DFT results

When orthorhombic NbZrTa2N4 (space group Pmm2) is calculated with HSE06 hybrid DFT, the calculated band gap is 0.00 eV.

We ran r2SCAN meta-GGA on cubic MgCu2Zn (space group Fm-3m) and found that its energy of formation is -0.09 eV/atom.

When rhombohedral Ba2PCl (space group R-3m) is calculated with DFT-LDA (remark: without LO-TO splitting), the top optical phonon is 225 cm-1.

We ran r2SCAN meta-GGA on hexagonal Ca3(BO3)As (space group P63/mmc) and found that its highest phonon frequency is 1364 cm-1, its highest longitudinal phonon frequency at gamma is 1342 cm-1, its mean phonon frequency is 380 cm-1, its Debye temperature of the mean phonon frequency is 728 K, its widest phonon gap is 298 cm-1 and its zero point energy is 70.6 meV/atom.